ZnPdMg$_{5}$ (P4/mmm, no. 123) was studied in rev-vdW-DF2, where its unit cell volume equals 145.4 Å³ and its number of formula units Z equals 1.
Within r2SCAN meta-GGA, CuHfSi$_{2}$ (P4/nmm, no. 129) is found to have a unit cell volume of 120.6 Å³ and a number of atoms in the cell of 8.
AlN (P4$_{2}$/mnm, no. 136) was studied in GGA-PBEsol, where its unit cell volume (Z = 4) equals 87.08 Å³ and its volume per atom equals 10.89 Å³.
Within GGA-PBEsol, Pt$_{3}$ScLu$_{2}$Li$_{3}$Si$_{3}$ (Imm2, no. 44) is found to have a unit cell volume (24 atoms) of 365.1 Å³.